Calculated properties

[r2SCAN] Nb2Ni2In (P42/mnm): mean imaginary part of the interband dielectric function from 800 to 2500 nm = 50